NbMoMgC (P-3m1), on the lattice of NbMoInC
functional: rev-vdW-DF2
density of states within about 0.2 eV of the Fermi level: 0.646 states/eV per atom

Zn2GeO4 (R-3)
functional: r²SCAN
electrons per atom (filled shells, O 2p): 5.2
band centre from the valence band top (filled shells, O 2p): -2.58 eV

MoSe$_2$ monolayer in contact with Pb(111)
functional: r²SCAN+rVV10
unrelaxed work of separation: 0.441 J/m²
spacing: 3.313 Å
work function of the contact: 3.770 eV
change of vacuum level on adding the sheet: 0.508 eV

ReB2 on F-terminated diamond(111)
functional: r²SCAN
interface energy: -1.59 J/m²

MgFeRhO4 (P4122)
functional: r²SCAN+U
mean Bader charge (Mg): 1.76 e
mean Bader charge (Fe): 1.81 e
mean Bader charge (Rh): 1.37 e
mean Bader charge (O): -1.23 e

MgHg$_2$S$_3$ (Cmc2$_1$), (110) facet, MgHgS$_2$ termination above MgHgS$_2$ and, on the other side, HgS termination above HgS
functional: r²SCAN+rVV10
mean surface energy: 0.41 J/m²
mean tensile surface stress averaged over directions: 0.1 N/m

CaIr$_2$Ge$_2$ (I4/mmm)
functional: r²SCAN
percent change of axes for 1 percent of volume (a): 0.27
percent change of axes for 1 percent of volume (c): 0.46

Ti$_2$Ru$_3$As$_2$ (R3m)
functional: r²SCAN shifted to the HSE06 gap
refractive index at long wavelengths: 4.90
electronic permittivity: 24.0
refractive index at 589 nm: 6.56
birefringence at long wavelengths: 0.048
birefringence at 589 nm: 0.439
onset of direct absorption at 1 per μm: 1.04 eV

Hf$_3$TiPt$_{18}$In$_2$ (I4mm)
functional: PET-OMAD-S (machine-learned potential)
bulk modulus: 216 GPa

Zn2TeSe (Cm), Te vacancy, site 2a at 0.68 0 0.54, in the growth that favours it most
functional: r²SCAN+rVV10 with HSE06 band edges
remark: further charges may be stable
formation energy with Fermi level in mid gap: 2.50 eV

TiRu$_2$O$_6$ (P2$_1$/c)
functional: r²SCAN
energy of formation: -1.89 eV/atom

Y$_3$MoO$_6$ (R-3)
functional: r²SCAN+U and HSE06
static permittivity: 11.2

Pt$_2$AsO$_6$ (P4$_2$/mnm)
functional: HSE
calculated band gap with spin-orbit coupling: 0.00 eV

Rb$_3$Tl$_3$PbO$_8$ (R-3m)
functional: r²SCAN
calculated least direct gap with spin-orbit coupling: 1.40 eV

BeMgCd$_2$Te$_4$ (P-42m)
functional: SevenNet-l3i5 (machine-learned potential)
volume: 32.4 Å³/atom

ordered Bi$_2$Te$_{1.5}$S$_{1.5}$ (R3m)
functional: r²SCAN+rVV10
energy above hull: 14 meV/atom
cohesive energy: 3.05 eV/atom
density: 7.20 g/cm³
formation energy with spin-orbit coupling: -0.256 eV/atom

NaLuP$_2$S$_6$ (P-1)
functional: r²SCAN+SOC
valence spin splitting: 0.00 meV
valence spin splitting coefficient α: 0.00 eV Å
conduction spin splitting: 0.00 meV
conduction spin splitting coefficient α: 0.00 eV Å

SrMg$_5$Sn$_2$ (Immm), (130) facet
functional: r²SCAN
work function: 3.61 eV

MgZnSi2Sb4 (I-4)
functional: HSE
energy of formation: -0.07 eV/atom

CsNaU$_2$O$_7$ (P4/mmm)
functional: r²SCAN
electron density of states mass: 12 m_e
effective density of conduction states at 300 K: 1.1e+21 per cm³
distance to the next conduction band: 0.03 eV
hole mass: 1.2 m_e
hole density of states mass: 1.3 m_e
effective density of valence states at 300 K: 3.5e+19 per cm³

La2Cu5Ga3 (Ibam), (321) surface
functional: r²SCAN
work function: 3.82 eV

ordered BaCl$_{1.5}$Br$_{0.5}$ (P-3m1)
functional: HSE
calculated band gap: 4.99 eV

N (C2/c), at 8 GPa
functional: rVV10
longest distance from N to its first shell of neighbours: 1.102 Å
change in volume: -36.45 %

ScCrAsO$_6$ (P4$_2$nm)
functional: r²SCAN+SOC
orbital moments (spins along c, Cr): -0.030 μB
orbital moments (spins along a, Cr): -0.034 μB

CaLa$_2$Ru (P2$_1$/m)
functional: r²SCAN
volume: 34.2 Å³/atom

CaPdZnAl (R3m)
functional: r²SCAN
wavelength (dip in reflectance): 480 nm
reflectance (dip in reflectance): 45 %

SrCaAuSb (F-43m)
functional: r²SCAN and r²SCAN+rVV10
remark: signs depend on the cell's orientation
ions' part of the Pockels coefficient (r41): 0.36 pm/V

La4Ag2Au3 (C2/m)
functional: r²SCAN
mean Bader basin volume (La): 23.8 Å³
mean Bader basin volume (Ag): 26.2 Å³
mean Bader basin volume (Au): 29.7 Å³

Sr$_2$Au$_4$In$_3$Bi (P-4m2)
functional: r²SCAN
states at the Fermi level: 0.45 per eV per atom

YSi contact on Si(111), with interfacial S
functional: r²SCAN
interface energy: 0.19 J/m²

Mg$_3$Ni$_3$MnO$_8$ (R-3m)
functional: r²SCAN+U
distance to the next valence band of its spin: 0.00 eV

Fe$_2$PtGe (P4/mmm)
functional: r²SCAN
interband ε2 (3 eV): 13
interband ε2 (5 eV): 9.5